[r2SCAN meta-GGA] CuAsSe2 (space group Pna21, #33): formation energy from the elements = -0.09 eV/atom [experiment: CuAsSe2 (phase not stated): formation enthalpy -73.8 kJ/mol (298 K, EMF)]
[r2SCAN meta-GGA] Sr2Cu3AuAl4 (space group P-4m2, #115): formation energy from the elements = -0.33 eV/atom
[r²SCAN+rVV10] PtWSe4 (space group P21/m): formation energy from the elements = -0.45 eV/atom
[r²SCAN+rVV10] SrTh2Te5 (space group I4/mcm, #140): formation energy from the elements = -1.54 eV/atom
[r²SCAN+U] RbCoF3 (space group Cmcm, #63): formation energy from the elements = -2.67 eV/atom
[r2SCAN meta-GGA] Sc2Zn6Ge3 (space group P-62m, #189): formation energy from the elements = -0.30 eV/atom
[r2SCAN meta-GGA] Ca3RhGa3Ge2 (space group P-62m): formation energy from the elements = -0.66 eV/atom
[r²SCAN+D3(BJ)] CdBr2, atomically thin sheet: formation energy from the elements = -1.17 eV/atom